First-principles data

When orthorhombic ZnZrN₂ (zinc zirconium nitride) (Ima2) is calculated with PBEsol, the cell volume is 281.4 Å³, the number of formula units Z is 4 and the volume per atom is 17.59 Å³. We ran PET-OMat-S (machine-learned potential) on cubic Mn₃Ge (manganese germanide) (Pm3̄m) and found that its conventional cell volume (Z = 1) is 48.87 Å³. When MnTe (P63/mmc) is calculated with PET-OMat-S (machine-learned potential) (remark: not the ground state), the cell volume (4 atoms) is 93.02 Å³ and the volume per atom is 23.25 Å³. We ran LAK on chalcopyrite AgGaSe2 (I-42d) and found that its cell volume V (16 atoms) is 422.1 Å³. We ran PET-OMat-S (machine-learned potential) on cubic Cs₃ScCl₆ (cesium scandium chloride) (Fm3̄m) and found that its cell volume V is 1545 Å³ and its number of atoms in the cell is 40. We ran r²SCAN on tetragonal intermetallic NaPt₄Ga₂ (P4₂/mnm) and found that its volume of the unit cell (14 atoms) is 238.1 Å³. When cubic MgCr₂O₄ (magnesium chromium oxide) (Fd3̄m) is calculated with r²SCAN+U+rVV10, the cell volume (56 atoms) is 577.4 Å³ and the volume per atom is 10.31 Å³. When Na4ZnPAs (R3m) is calculated with r²SCAN, the cell volume (hexagonal axes) is 536.9 Å³ and the number of formula units Z is 3. When cubic intermetallic CeGdNi₄ (F4̄3m) is calculated with r²SCAN, the unit-cell volume (24 atoms) is 365.0 Å³ and the volume per atom is 15.21 Å³. We ran HSE06 on Ba2CdO3 (Immm) and found that its volume of the conventional unit cell (12 atoms) is 218.3 Å³. When monoclinic CuP₂ (copper phosphide) (P2₁/c) is calculated with MACE-MPA-0+D3(BJ) (machine-learned potential), the conventional cell volume (12 atoms) is 184.0 Å³. We ran r²SCAN on AgTeF6 (Fm-3m) and found that its unit-cell volume is 630.2 Å³ and its number of atoms in the cell is 32. When tetragonal intermetallic Pt₅Be₄Cd (P4/mmm) is calculated with r²SCAN, the unit cell volume is 124.5 Å³ and the number of atoms in the cell is 10. When monoclinic BaHfBi₂O₈ (barium hafnium bismuth oxide) (C2/m) is calculated with mBEEF, the conventional cell volume is 392.1 Å³ and the number of atoms in the cell is 24. We ran HSE06 on tetragonal Li₂ZnBr₄ (lithium zinc bromide) (I4̄) and found that its unit cell volume (Z = 2) is 391.9 Å³ and its volume per atom is 27.99 Å³. We ran r²SCAN-L on monoclinic Y₆In₂GaP₃ (yttrium indium gallium phosphide) (C2/m) and found that its conventional cell volume is 612.5 Å³, its number of atoms in the cell is 24 and its volume per atom is 25.52 Å³. When tetradymite-type Sb₂Te₂Se is calculated with r²SCAN+D3, the conventional cell volume (hexagonal axes, 15 atoms) is 464.5 Å³. We ran rev-vdW-DF2 on trigonal TaSn₂PtSe₈ (tantalum tin platinum selenide) (P3m1) and found that its conventional cell volume (Z = 1) is 288.1 Å³. We ran r²SCAN on trigonal intermetallic Hf₂Co₃Zn (P3̄m1) and found that its cell volume V is 169.0 Å³ and its number of atoms in the cell is 12. When Ta5TiC6 (Cmmm) is calculated with PET-MAD-S 1.6 (machine-learned potential), the unit-cell volume is 263.0 Å³, the number of formula units Z is 2 and the volume per atom is 10.96 Å³. When C15 HfV2 (Fd-3m) is calculated with LAK, the volume of the unit cell is 427.0 Å³ and the number of atoms in the cell is 24. When rhombohedral Cd₄HgS₅ (cadmium mercury sulfide) (R3m) is calculated with PET-OMat-S+D3(BJ) (machine-learned potential), the volume of the conventional unit cell (hexagonal axes) is 760.3 Å³ and the number of formula units Z is 3. We ran r²SCAN+rVV10 on triclinic C₂₄H₁₈BrCo₂KO₈ (P1̄) and found that its unit cell volume (54 atoms) is 544.3 Å³ and its volume per atom is 10.08 Å³. We ran HSEsol+SOC on In5Al3P8 (R3m) and found that its unit cell volume (hexagonal axes) is 1111 Å³ and its number of formula units Z is 3. We ran PBEsol on trigonal In₃P₂ (indium phosphide) (P3̄m1) and found that its cell volume (Z = 1) is 116.7 Å³ and its volume per atom is 23.34 Å³. We ran PBEsol on tetragonal SnSiC₂ (P4̄m2) and found that its unit-cell volume is 51.53 Å³ and its number of atoms in the cell is 4. When rhombohedral RbK₂YI₆ (rubidium potassium yttrium iodide) (R3̄) is calculated with TPSSh, the unit cell volume (hexagonal axes) is 1561 Å³, the number of atoms in the cell is 30 and the volume per atom is 52.04 Å³. We ran r²SCAN on rhombohedral Na₃Sc₃TiS₈ (sodium scandium titanium sulfide) (R3̄m) and found that its conventional cell volume (hexagonal axes) is 942.3 Å³ and its number of formula units Z is 3. We ran PBEsol on hexagonal intermetallic WAu₃ (P6₃/mmc) and found that its unit cell volume is 133.2 Å³, its number of formula units Z is 2 and its volume per atom is 16.66 Å³. When hexagonal InTa₇O₁₉ (indium tantalum oxide) (P6̄c2) is calculated with r²SCAN, the volume of the unit cell (54 atoms) is 664.2 Å³. We ran r²SCAN on tetragonal Fe₅B₃ (iron boride) (I4/mcm) and found that its volume of the conventional unit cell (Z = 4) is 287.0 Å³. When Y3Zn2In9 (Immm) is calculated with r²SCAN, the cell volume is 670.0 Å³, the number of atoms in the cell is 28 and the volume per atom is 23.93 Å³.